Simulation summary

β-AlInxGa1−xO3 (x = 0.5)/β-Ga2O3 heterojunction, strained to β-AlIn0.5Ga0.5O3 (−201) / a dielectric-dependent hybrid+SOC / conduction band offset Ec(second layer) − Ec(first layer): -0.408 eV / theoretical energy gap of the first layer: 5.141 eV / theoretical energy gap of the second layer: 4.869 eV
Ca2Ga2Al (C2/m) / r²SCAN / g(EF): 0.40 per eV per atom
magnesium potassium phosphate (P2_1/c) / r²SCAN / energy above the convex hull: 0.0 meV/atom / cohesion energy: 5.19 eV atom⁻¹ / crystallographic density Dx: 2.55 g/cc
Zr2TiAl (Fm-3m) / r²SCAN / bare intraband plasma frequency ħω_p: 3.35 eV / lowest plasmon energy: 8.01 eV / solar absorptance αs (opaque): 47 % / luminous transmittance of a 10 nm thick film: 21 % / interband ε2 averaged over 800–2500 nm: 26
Sr3ZnN (Pm-3m), neutral Zn vacancy, 35-atom cell / rev-vdW-DF2 / density of states within about 0.4 eV of the Fermi energy: 0.749 states/eV per atom
BaMgZnGa2 (I-4m2) / r²SCAN / bulk modulus: 47 GPa
SrZnIn (C2/m), on the lattice of CaZnIn / LDA / density of states within about 0.2 eV of the Fermi energy: 0.452 states/eV per atom
FeO(SO4) (C2/c) / r²SCAN+U / elastic tensor component C11: 78.2 GPa / elastic tensor component C12: 47.0 GPa / elastic tensor component C13: 31.6 GPa / elastic tensor component C22: 111 GPa / elastic tensor component C23: 24.0 GPa / elastic tensor component C33: 166 GPa
PtN2Se2 (C2/m) / r²SCAN+rVV10 / electric field gradient Vzz at N: -11.4 ×10²¹ V/m² / EFG asymmetry parameter η at the N site: 0.01 / N NQCC (absolute value): 5.64 MHz / highest nuclear quadrupole resonance frequency of nitrogen: 4.24 MHz / electric field gradient Vzz at Se: -9.98 ×10²¹ V/m² / EFG asymmetry parameter η at the Se site: 0.02
Cr2TiO5 (C2/c) / r²SCAN+U / largest spin magnetic moment in an atom-centered sphere: 2.36 μB / energy of the lowest competing magnetic order relative to the lowest altermagnetic order: -11 meV per magnetic atom
CoAl6 (Cmcm), (110) face, outermost layer Al, subsurface 2 Al / r²SCAN / work function φ: 4.38 eV
Heusler FeCo2Ga, +0.75% uniaxial strain along [111] / GGA-PBEsol / lowest optical-branch frequency at the BZ center (negative for an imaginary mode): 214.2 cm-1
CdUBr6 (C2/m) / r²SCAN+rVV10 / electric field gradient Vzz at Cd: -2.18 ×10²¹ V/m² / EFG asymmetry parameter η at the Cd site: 0.39
Mg2Ge3O8 (C2/m), Mg vacancy, in the growth that favours it most / r²SCAN with HSE06 band edges / defect formation enthalpy with the Fermi energy at midgap: 2.96 eV
TlPbNpCl6 (P-31c) / r²SCAN+rVV10 / shortest Np–Cl distance: 2.75 Å / shortest Pb–Cl distance: 2.89 Å / shortest Tl–Cl distance: 3.17 Å
KFeH4P4O14 (P-1) / r²SCAN+U+rVV10 / shear modulus of elasticity: 25.5 GPa / Young's modulus: 63.4 GPa / transverse contraction ratio: 0.24 / crystallographic density Dx: 2.76 g/cc / bulk modulus (K): 36.8 GPa / universal elastic anisotropy index: 2.5
K2ZnGeTe4 (I-42m) / r²SCAN+rVV10 / ⟨q_Bader⟩(K): 0.79 e / ⟨q_Bader⟩(Zn): 0.60 e / ⟨q_Bader⟩(Ge): 0.47 e / ⟨q_Bader⟩(Te): -0.66 e
Al3.733Y0.267C3 (R-3m), random alloy / r²SCAN (remark: The semilocal gap was 0.06 eV narrower at other k-points than at the end members' valleys, so the gap is too wide by about that) / alloy formation energy relative to the end members: 48.9 meV/atom / Ω (regular solution model): 1.374 eV per shared site / crystallographic density Dx: 3.16 g/cc / excess volume relative to Vegard's law: 0.6 %
Ra2La2NiW2O12 (R-3m) / HSE06 / maximum absolute local magnetic moment on Ni (atomic-sphere integration): 1.72 μB
Au4InSn2Bi (I4/mmm) / r²SCAN / ⟨q_Bader⟩(Au): -0.72 e / ⟨q_Bader⟩(In): 0.78 e / ⟨q_Bader⟩(Sn): 0.75 e / ⟨q_Bader⟩(Bi): 0.62 e
ScCoBC (P4/nmm) / r²SCAN / E_f: -0.49 eV atom⁻¹
Na2NiS2 (Cmc2_1) / r²SCAN / shortest Ni–S distance: 2.22 Å / shortest Na–S distance: 2.80 Å
Ba3Mn2RuO9 (R3m) / r²SCAN+U / electric field gradient Vzz at Ru: 17.5 ×10²¹ V/m² / EFG asymmetry parameter η at the Ru site: 0.28 / Ru NQCC (absolute value): 194 MHz / highest nuclear quadrupole resonance frequency of ruthenium: 57.4 MHz
Ba2Ca2P2O (I4/mmm), at 600 K / r²SCAN+rVV10 / lattice thermal conductivity along the a axis: 2.5 W m-1 K-1 / lattice thermal conductivity along the b axis: 2.5 W m-1 K-1 / c-axis lattice thermal conductivity: 1.5 W m-1 K-1